Simulation summary

Ag$_2$Al$_2$SeTe$_3$ (space group C2, #5) / r²SCAN+rVV10 / Pugh's ratio B/G 3.09 / longitudinal wave speed c$_L$ 3.75 km s⁻¹ / v$_t$ 1.78 km s⁻¹ / v$_m$ 2.01 km s⁻¹ / T$_D$ 195 K / minimum phonon thermal conductivity 0.43 W/(m K)